DFT results

r2SCAN+U gives MnNb3O8 (space group Cm) a stiffness coefficient c11 of 252 GPa, a stiffness coefficient c12 of 136 GPa, a stiffness coefficient c13 of 110 GPa, a stiffness coefficient c22 of 304 GPa, a stiffness coefficient c23 of 81.3 GPa and a stiffness coefficient c33 of 277 GPa. r2SCAN+rVV10 predicts that C12H18NiO4 (space group P-1) has a stiffness coefficient c44 of 7.0 GPa, a stiffness coefficient c55 of 20.2 GPa, a stiffness coefficient c66 of 12.0 GPa, a stiffness coefficient c14 of 1.4 GPa, a stiffness coefficient c15 of 10.4 GPa and a stiffness coefficient c16 of -0.1 GPa. r2SCAN+U predicts that NiPt2F8 (space group C2/m) has a stiffness coefficient c11 of 132 GPa, a stiffness coefficient c12 of 35.8 GPa, a stiffness coefficient c13 of 25.3 GPa, a stiffness coefficient c22 of 168 GPa, a stiffness coefficient c23 of 36.8 GPa and a stiffness coefficient c33 of 124 GPa. DFT-r2SCAN predicts that Zr5CdPb3 (space group P6_3/mcm) has a stiffness coefficient c11 of 189 GPa, a stiffness coefficient c12 of 80.9 GPa, a stiffness coefficient c13 of 50.2 GPa, a stiffness coefficient c33 of 205 GPa and a stiffness coefficient c44 of 51.0 GPa. DFT-r2SCAN gives BaGeB2S6 (space group P1) a stiffness coefficient c45 of 6.2 GPa, a stiffness coefficient c46 of 7.5 GPa and a stiffness coefficient c56 of 1.9 GPa. r2SCAN+rVV10 gives SrLaAuSe3 (space group Cmcm) a stiffness coefficient c11 of 104 GPa, a stiffness coefficient c12 of 37.5 GPa, a stiffness coefficient c13 of 23.9 GPa, a stiffness coefficient c22 of 70.7 GPa, a stiffness coefficient c23 of 34.3 GPa and a stiffness coefficient c33 of 85.7 GPa. DFT-r2SCAN predicts that Ti3Ga2Al3 (space group Pmmm) has a stiffness coefficient c11 of 212 GPa, a stiffness coefficient c12 of 80.0 GPa, a stiffness coefficient c13 of 72.6 GPa, a stiffness coefficient c22 of 207 GPa, a stiffness coefficient c23 of 65.9 GPa and a stiffness coefficient c33 of 213 GPa. r2SCAN+U+rVV10 gives vivianite-type Co3(PO4)2·8H2O a stiffness coefficient c11 of 108 GPa, a stiffness coefficient c12 of 23.1 GPa, a stiffness coefficient c13 of 55.8 GPa, a stiffness coefficient c22 of 64.2 GPa, a stiffness coefficient c23 of 30.8 GPa and a stiffness coefficient c33 of 129 GPa. DFT-r2SCAN gives TiP4 (space group C2/c) a stiffness coefficient c11 of 221 GPa, a stiffness coefficient c12 of 81.2 GPa, a stiffness coefficient c13 of 30.7 GPa, a stiffness coefficient c22 of 181 GPa, a stiffness coefficient c23 of 23.9 GPa and a stiffness coefficient c33 of 199 GPa. DFT-r2SCAN predicts that NbV2B (space group Cmcm) has a stiffness coefficient c44 of 105 GPa, a stiffness coefficient c55 of 143 GPa and a stiffness coefficient c66 of 109 GPa. DFT-r2SCAN predicts that Ta2NbMo (space group Fm-3m) has a stiffness coefficient c11 of 312 GPa, a stiffness coefficient c12 of 163 GPa and a stiffness coefficient c44 of 38.6 GPa. r2SCAN+rVV10 gives Na2Mg(SO4)2·16H2O (space group P-1) a stiffness coefficient c24 of 1.5 GPa, a stiffness coefficient c25 of 1.6 GPa, a stiffness coefficient c26 of 0.9 GPa, a stiffness coefficient c34 of -4.3 GPa, a stiffness coefficient c35 of 1.7 GPa and a stiffness coefficient c36 of 1.8 GPa.